DFT (PBEsol) predicts that HgAl2 in Fm-3m has a unit-cell volume of 243.1 Å³ and a number of formula units Z of 4.

DFT (PBE) gives LiC in Immm a unit cell volume of 94.08 Å³ and a number of atoms in the cell of 8.

DFT (PBEsol) predicts that Ca₂Au₃Ga in R3̄m has a unit cell volume (hexagonal axes, Z = 3) of 362.8 Å³.

r2SCAN+rVV10 predicts that Cs₂KYBr₆ in P2₁/c has a unit cell volume of 775.2 Å³, a number of formula units Z of 2 and a volume per atom of 38.76 Å³.